| Compound | Space group | Theory | Result |
|---|---|---|---|
| Hg3 S2 Se1 | P63mc | PET-OMat-S+D3(BJ) (machine-learned potential) | cell volume V (12 atoms) 325.7 Å³; volume per atom 27.14 Å³ |
| AlGaNAs | Pmc21 | hybrid DFT (HSE06) | cell volume V (8 atoms) 127.4 Å³ |